Calculated properties

When SnCu3 (phase not stated) at ambient pressure is measured, the band gap is 0 eV (a metal, no gap). At the HSE03 level, gamma-SnCu₃ (P = 16 GPa) shows a calculated band gap of 0.0 eV.